{"compound": "(111)-oriented face-centered cubic nickel surface", "method": "DFT (r2SCAN)", "remark": "on (111)", "barrier to splitting gaseous H2 in r2SCAN [eV]": 0.03, "barrier to splitting adsorbed H2 in r2SCAN [eV]": 0.04, "transition-state energy for splitting H2 in r2SCAN [eV]": -0.19, "energy of H2's fragments side by side in r2SCAN [eV]": -1.21}